Compound & Space group & Method & Result \\
\hline
NiPS & P2$_1$/c, no. 14 & r2SCAN & resistivity times mean free path along worst axis 69.1 ×10⁻¹⁶ Ω m² \\
Zr2Al5Si & Pbam & r2SCAN & resistivity times mean free path along worst axis 11.7 ×10⁻¹⁶ Ω m² \\
Ta3B2P & P63/mmc & r2SCAN & resistivity times mean free path along worst axis 42.4 ×10⁻¹⁶ Ω m² \\
PtCu2Zn & I-4m2 & r2SCAN & resistivity times mean free path along worst axis 12.0 ×10⁻¹⁶ Ω m² \\
CaPd$_4$P$_2$ & P4$_2$/mnm, no. 136 & r2SCAN & resistivity times mean free path along worst axis 17.4 ×10⁻¹⁶ Ω m² \\
CaAuGa$_3$ & Cmcm, no. 63 & r2SCAN & resistivity times mean free path along worst axis 15.9 ×10⁻¹⁶ Ω m² \\
Ba$_2$Pd$_3$ZnGa$_4$ & P-4m2, no. 115 & r2SCAN & resistivity times mean free path along worst axis 34.0 ×10⁻¹⁶ Ω m² \\
CeEuAgSi$_3$ & Fmmm, no. 69 & r2SCAN & resistivity times mean free path along worst axis 52.1 ×10⁻¹⁶ Ω m²; spin polarisation of current -26 % \\
La$_2$RhGa$_2$ & C2/m, no. 12 & r2SCAN & resistivity times mean free path along worst axis 30.9 ×10⁻¹⁶ Ω m² \\
La$_2$CoGa & P2$_1$/m, no. 11 & r2SCAN & resistivity times mean free path along worst axis 41.9 ×10⁻¹⁶ Ω m² \\
BaPdIn$_4$ & Cmcm, no. 63 & r2SCAN & resistivity times mean free path along worst axis 27.9 ×10⁻¹⁶ Ω m² \\
FeCoRh4 & P4/mmm & r2SCAN & resistivity times mean free path along worst axis 26.0 ×10⁻¹⁶ Ω m² \\
Pt2NiSn & P4/mmm & r2SCAN & resistivity times mean free path along worst axis 72.1 ×10⁻¹⁶ Ω m² \\
Nb2VRh & P42/mmc & r2SCAN & resistivity times mean free path along worst axis 21.1 ×10⁻¹⁶ Ω m² \\
Sr$_2$CuAl & R3m, no. 160 & r2SCAN+rVV10 & resistivity times mean free path along worst axis 24.8 ×10⁻¹⁶ Ω m²; spin polarisation of current 21 % \\
Nb$_2$Ru$_3$Ir$_3$ & Pmmm, no. 47 & r2SCAN & resistivity times mean free path along worst axis 9.47 ×10⁻¹⁶ Ω m² \\
CaNi$_6$P$_4$ & P-6m2, no. 187 & r2SCAN & resistivity times mean free path along worst axis 16.1 ×10⁻¹⁶ Ω m² \\
BaPd$_5$Ge$_3$ & Cmcm, no. 63 & r2SCAN & resistivity times mean free path along worst axis 28.6 ×10⁻¹⁶ Ω m² \\
Mg$_2$CoRuAs$_2$ & Ibam, no. 72 & r2SCAN & resistivity times mean free path along worst axis 29.9 ×10⁻¹⁶ Ω m² \\
Ca$_6$MgZn$_5$ & Cmmm, no. 65 & r2SCAN & resistivity times mean free path along worst axis 14.5 ×10⁻¹⁶ Ω m² \\
TbCuAs2 & P4/nmm & r2SCAN & resistivity times mean free path along worst axis 294 ×10⁻¹⁶ Ω m² \\
Y$_6$Pt$_2$Zn & Immm, no. 71 & r2SCAN & resistivity times mean free path along worst axis 33.6 ×10⁻¹⁶ Ω m² \\
CaPd2In4 & Pnma & r2SCAN & resistivity times mean free path along worst axis 33.8 ×10⁻¹⁶ Ω m² \\
RhPd$_2$Sn$_4$ & C2/m, no. 12 & r2SCAN & resistivity times mean free path along worst axis 26.9 ×10⁻¹⁶ Ω m² \\